Simulation summary

formula & symmetry & case & observed & theory & remark & result \\
\hline
Mg$_2$Cu$_3$Zn & No. 194 & - & - & r²SCAN & - & Cu 3d PDOS at E$_F$ (states/eV/Cu atom) 0.080; Zn 3d PDOS at E$_F$ (states/eV/Zn atom) 0.005 \\
SrO$_3$ & No. 41 & - & - & r²SCAN & - & maximum acousto-optical figure of merit n⁶p²/(ρv³) for longitudinal sound waves 5.07 10⁻¹⁵ s³/kg; largest Brillouin scattering figure of merit n⁷p²/ρv 164.7 10⁻⁹ m² s/kg; pressure derivative of the average refractive index (dn/dP) 6.23 10⁻³ per GPa; maximum stress-optic coefficient 20.8 per TPa \\
PdAuTe$_4$ & No. 10 & - & - & r2SCAN+rVV10 & metallic, and in good metals electrons carry most of the heat & bulk modulus divided by modulus of rigidity 1.42; longitudinal acoustic velocity 2.99 km s⁻¹; transverse sound velocity 1.80 km s⁻¹; Debye velocity 1.99 km s⁻¹; Debye temperature θ$_D$ 200 K; κ$_{min}$ 0.42 W/m·K \\
Sr4Te3 & R-3m & -1.6% uniaxial strain along [1-100] & - & HSE12 & - & volume 41 Å3/atom \\
CaGe & No. 63 & -1.5% (001) biaxial strain & - & MACE-MPA-0 (machine-learned potential) & - & lowest ω$_{opt}$(Γ) (< 0 if imaginary) 84.80 cm⁻¹ \\
HfTa$_5$Mo$_6$ & No. 71 & - & - & r²SCAN & - & CIELAB lightness 76; colour parameter a* 1; b* coordinate in CIELAB colour space 2; chroma C* 3 \\
Cs2YScSe4 & P-3m1 & - & - & PBEsol & - & static relative permittivity 14 \\
ThCs$_3$Br$_7$ & Cm & - & - & r2SCAN+rVV10 & - & energy above the convex hull 66 meV per atom; cohesive energy of the solid 3.75 eV atom⁻¹; density ρ 4.18 g/cm^3; E$_{form}$ (SOC) -2.014 eV atom⁻¹ \\
CNTSe & No. 5 & - & - & r²SCAN & - & EFG V$_{zz}$ (Cu) -1.40 ×10²¹ V/m²; asymmetry parameter η of the Cu EFG tensor 0.42; Cu quadrupolar coupling magnitude 7.45 MHz; highest nuclear quadrupole resonance frequency of copper 3.84 MHz; EFG V$_{zz}$ (Ni) 5.85 ×10²¹ V/m²; asymmetry parameter η of the Ni EFG tensor 0.43 \\
CaSn & No. 63 & - & - & r²SCAN & - & rms displacement of Ca along the a axis at 298 K 0.110 angstrom; rms displacement of Ca along the b axis at 298 K 0.109 angstrom; rms displacement of Ca along c at 298 K 0.113 angstrom; rms displacement of Sn along the a axis at 298 K 0.112 angstrom; rms displacement of Sn along the b axis at 298 K 0.105 angstrom; rms displacement of Sn along c at 298 K 0.098 angstrom \\
BaHgSe$_2$ & No. 26 & substitutional F on the Se site (F$_{\mathrm{Se}}$), 2b position, fractional coordinates 0.5, 0.02, 0.28, optimal growth conditions for forming the defect & - & r2SCAN+rVV10 with HSE06 band edges & - & formation energy with the Fermi level at midgap 1.06 eV \\
K$_3$NaMgCl$_6$ & No. 167 & - & - & r2SCAN+rVV10 & - & volume 26 Å3/atom \\
Nb$_3$Au$_2$ & No. 139 & substitutional Mo on the Nb site (Mo$_{\mathrm{Nb}}$) (next to 2 Au and 12 Nb), 1 out of 15 & - & PBEsol & - & mean density of states in a window of roughly ±0.4 eV centred on E$_F$ 0.626 states/eV per atom \\
C$_{16}$H$_{12}$BrMnN$_2$O$_3$S & No. 2 & - & - & r2SCAN+rVV10 & - & ⟨V$_{Bader}$⟩(N) 12.0 Å3; ⟨V$_{Bader}$⟩(H) 6.4 Å3; ⟨V$_{Bader}$⟩(Mn) 8.3 Å3; ⟨V$_{Bader}$⟩(C) 10.4 Å3; ⟨V$_{Bader}$⟩(O) 20.6 Å3; ⟨V$_{Bader}$⟩(S) 25.0 Å3 \\
calcium lanthanum sulfide & No. 122 & - & - & r²SCAN & - & formation energy per atom -2.5 eV atom⁻¹ \\
ordered In$_{0.5}$Ga$_{0.5}$BN$_2$ & No. 121 & at p = 1.5 GPa & - & PBEsol & - & lowest ω$_{opt}$(Γ) (< 0 if imaginary) 206.1 cm⁻¹; direction-averaged lattice contribution to the thermal conductivity at 300 K 40.06 W/m·K; lattice thermal conductivity κ$_⊥$ (normal to c) at 300 K 40.53 W/m·K; lattice thermal conductivity in the c direction at 300 K 39.11 W/m·K; average lattice thermal conductivity of the isotopically pure crystal at 300 K 40.83 W/m·K \\
Nb$_2$W$_3$B$_2$ & No. 12 & - & - & r²SCAN & - & niobium 4d occupation number per atom 4.1; occupied Nb 4d band center relative to the Fermi level -2.79 eV; tungsten 5d occupation number per atom 4.9; occupied W 5d band center relative to the Fermi level -3.06 eV; boron 2p occupation number per atom 2.6; occupied B 2p band center relative to the Fermi level -4.20 eV \\
ZrCoIrSn & No. 216 & - & - & r²SCAN & - & CIELAB lightness 77; colour parameter a* -5; b* coordinate in CIELAB colour space -2; chroma C* 5 \\
ZrTi$_2$V & No. 123 & - & - & r²SCAN & - & fractional change in magnetic moment per fractional change in volume 1.09; bulk modulus B 107 GPa \\
CuHg$_2$GaS$_4$ & No. 82 & electrons & - & r2SCAN + spin-orbit coupling & The undoped crystal's own electrons and holes change the coefficient by 10 μV/K or more up to 10¹⁸ per cm³ at 600 K and up to 10¹⁹ at 900 K, and the second set's often at heavier doping and lower temperature too. Those values hang on the gap, and on giving electrons and holes the same relaxation time. r2SCAN usually makes a gap too narrow. HSE06 gives these bands a gap of 0.97 eV & maximum PF/τ at 300 K 0.76 ×10¹⁰ W/(m K² s); maximum PF/τ at 600 K 2.4 ×10¹⁰ W/(m K² s); maximum PF/τ at 900 K 5.0 ×10¹⁰ W/(m K² s) \\
Ti$_2$MnCo & No. 123 & - & - & r²SCAN & - & bare plasma frequency ω$_{pl}$ 4.13 eV; r.m.s. Fermi speed 4.58 ×10⁵ m/s; bulk resistivity × electron mean free path 14.5 ×10⁻¹⁶ Ω m²; lowest plasma frequency ω$_p$ 3.92 eV; largest principal plasma frequency 4.50 eV; resistivity scaling figure of merit ρλ for the best axis 12.2 ×10⁻¹⁶ Ω m² \\
rocksalt ytterbium monosulfide & No. 225 & - & - & r²SCAN & - & shortest Yb–S distance 2.78 angstrom \\
ordered In$_{0.25}$Ga$_{0.75}$P$_{0.75}$As$_{0.25}$ & No. 160 & - & - & CHGNet 0.3.0+D3(BJ) (machine-learned potential) & without LO-TO splitting & top zone-centre optical mode 244 cm⁻¹ \\
Magnéli phase V$_7$O$_{13}$ & - & - & - & r2SCAN+U & - & bulk modulus 208 GPa \\
ordered Ta$_{1.5}$Nb$_{1.5}$Pt & No. 155 & - & - & r²SCAN & - & modulus of rigidity 99.9 GPa; E 262 GPa; Poisson ratio 0.31; density ρ 14.6 g/cm^3; bulk modulus B 227 GPa; universal anisotropy index (5G_V/G$_R$ + K$_V$/K$_R$ − 6) 0.66 \\
PtPdCu$_2$O$_4$ & Pnnm & - & - & r²SCAN & - & volume 12 Å3/atom \\
CuMnP2O7 & C2 & - & - & r2SCAN+U & - & shortest P–O distance 1.51 angstrom; shortest Cu–O distance 1.99 angstrom; shortest Mn–O distance 2.04 angstrom \\
AcWO$_4$ & No. 15 & - & - & r2SCAN+U & - & electron density-of-states effective mass 1.5 mₑ; 300 K effective density of conduction-band states N$_C$ 4.8e+19 cm^-3; ΔE to next CB (same spin) 0.84 eV; hole effective mass 7.1 mₑ; hole density-of-states effective mass 16 mₑ; effective DOS N$_v$ (T = 300 K) 1.7e+21 cm^-3 \\
Ni$_2$AgSn & No. 194 & - & - & PBEsol & - & lowest ω$_{opt}$(Γ) (< 0 if imaginary) 74.54 cm⁻¹; phonon resistivity ρ$_{ph}$ perpendicular to c at T = 300 K 7.864 μΩ·cm; 300 K lattice-scattering resistivity along c 12.96 μΩ·cm; electron-phonon coupling constant λ 0.283; electronic mean free path ℓ at 300 K 9.572 nm \\
(110) CuAl2-type dichromium boride surface & - & Cr termination above 2 B & Cr2B (phase not stated): work function 2.58 eV (298 K) & r²SCAN & - & workfunction 3.7 eV \\
CrNi$_2$Ir & No. 123 & - & - & r²SCAN & - & net magnetization 0.4 μB/atom \\
Bi2SnSe4 & Cmcm & - & - & r2SCAN + spin-orbit coupling & - & SOC-induced valence-band spin splitting 0.00 meV; α (VB spin splitting) 0.00 eV Å; conduction-band spin splitting Δ$_c$ 0.00 meV; spin-splitting parameter α of the conduction band 0.00 eV Å \\